Simulation summary

At the DFT-r2SCAN level, TiZrO4 in C2/m, monoclinic shows a unit cell volume of 320.7 Å³, a number of formula units Z of 4 and a volume per atom of 13.36 Å³.
According to HISS, RbCdIrBr4Cl2 in C2, monoclinic has a unit cell volume (18 atoms) of 592.7 Å³.
According to DFT-r2SCAN, Rb3Y2ScSe3S3 in Cm, monoclinic has a unit cell volume of 673.0 Å³ and a number of formula units Z of 2.
At the DFT-PBE level, K6Te5 in R-3, rhombohedral shows a unit cell volume (hexagonal axes) of 1505 Å³ and a number of formula units Z of 3.
According to DFT (LDA), HfPtTi2S8 in P3m1, trigonal has a unit cell volume of 219.0 Å³ and a number of atoms in the cell of 12.
According to DFT-HSE06, B19 TiAu martensite has a unit cell volume of 67.58 Å³, a number of atoms in the cell of 4 and a volume per atom of 16.90 Å³.
At the PET-MAD-S 1.6 (machine-learned potential) level, Rb2MgCdF6 in Fm-3m shows a unit cell volume of 602.1 Å³ and a number of formula units Z of 4.
According to DFT-r2SCAN, Sr2IrSi3 in Fmmm, orthorhombic has a unit cell volume (Z = 8) of 1115 Å³ and a volume per atom of 23.22 Å³.
According to DFT-PBEsol, cubic perovskite lead titanate has a unit cell volume (Z = 1) of 60.29 Å³.
At the MACE-MPA-0 (machine-learned potential) level, ordered InP0.75Sb0.25 in I-42m, tetragonal shows a unit cell volume of 458.4 Å³ and a number of atoms in the cell of 16.
At the DFT-PBEsol level, Hf2TaAu in P4/mmm shows a unit cell volume of 76.23 Å³ and a number of formula units Z of 1.
According to DFT-PBE, InBAs2 in R3m has a unit cell volume (hexagonal axes, 12 atoms) of 255.7 Å³.
At the DFT-r2SCAN level, TaNbAsN in Pc, monoclinic shows a unit cell volume (Z = 2) of 130.9 Å³ and a volume per atom of 16.37 Å³.
According to r2SCAN+U, Ca4Fe9O17 in P1, triclinic has a unit cell volume (Z = 1) of 355.8 Å³.
According to DFT-r2SCAN, Al12Co2Ni in C2/m, monoclinic has a unit cell volume (30 atoms) of 440.1 Å³.
According to DFT-r2SCAN, NbVP in P-62m has a unit cell volume of 124.9 Å³ and a number of atoms in the cell of 9.
At the DFT-HSE06 level, Sr8Al4TaNb3O24 in Pm-3m shows a unit cell volume (40 atoms) of 469.6 Å³ and a volume per atom of 11.74 Å³.
At the PET-OMat-S (machine-learned potential) level, NaSbTe2 in R3m shows a unit cell volume (hexagonal axes) of 395.1 Å³ and a number of formula units Z of 3.
According to SevenNet-0 (machine-learned potential), Ba2SnZrO6 in P4/mmm, tetragonal has a unit cell volume (Z = 1) of 150.5 Å³.
According to DFT (LDA), SrMgCu2Zn2 in P-3m1, trigonal has a unit cell volume of 108.7 Å³, a number of formula units Z of 1 and a volume per atom of 18.11 Å³.
According to PET-OMat-S (machine-learned potential), BaSrCaFeO6 in P4/nmm, tetragonal has a unit cell volume of 279.8 Å³ and a number of atoms in the cell of 20.
According to r2SCAN+U, gamma-Fe2WO6 has a unit cell volume of 381.2 Å³ and a number of formula units Z of 4.
At the DFT-r2SCAN level, ZrPdIn in P63/mmc shows a unit cell volume of 113.8 Å³ and a number of atoms in the cell of 6.
According to DFT-r2SCAN, Li2SnTeO6 in Pnn2, orthorhombic has a unit cell volume of 218.6 Å³ and a number of atoms in the cell of 20.
At the DFT-r2SCAN level, ZnTiN2 (zinc titanium nitride) in P63/mmc, hexagonal shows a unit cell volume of 78.80 Å³ and a number of atoms in the cell of 8.
At the DFT-PBEsol level, ordered Ba0.5Ca0.5HfO3 in Imm2, orthorhombic shows a unit cell volume of 270.6 Å³, a number of atoms in the cell of 20 and a volume per atom of 13.53 Å³.
According to DFT-r2SCAN, La2InTe in Cmcm has a unit cell volume (16 atoms) of 540.8 Å³.
At the DFT-PBE level, Pb2SSe in R-3m shows a unit cell volume (hexagonal axes) of 342.5 Å³ and a number of formula units Z of 3.
According to r2SCAN+rVV10, Ba2AuI in R3m, rhombohedral has a unit cell volume (hexagonal axes) of 492.6 Å³, a number of formula units Z of 3 and a volume per atom of 41.05 Å³.
According to r2SCAN+U, MnTi2O4 in I41/a, tetragonal has a unit cell volume of 325.9 Å³, a number of atoms in the cell of 28 and a volume per atom of 11.64 Å³.
According to AM05, NiCuAl in P3m1 has a unit cell volume (Z = 1) of 36.12 Å³.
At the PET-OMAD-S (machine-learned potential) level, HfZrCN in P4/mmm, tetragonal shows a unit cell volume (4 atoms) of 48.04 Å³.